Q: What does Boltzmann transport with scattering in proportion to the density of states (r2SCAN's bands fitted to HSE06's, with spin-orbit coupling) give for PbSr$_2$BaTe$_4$ in Cmmm (temperature: 600, bands: hse06, doping: 21)?
A: The thermopower at 600 K for electron doping of 10²¹ cm⁻³ in the DOS scattering model is -9 μV/K and the thermoelectric power for 10²¹ holes/cm³ at 600 K assuming a relaxation time inversely proportional to the density of states is 76 μV/K.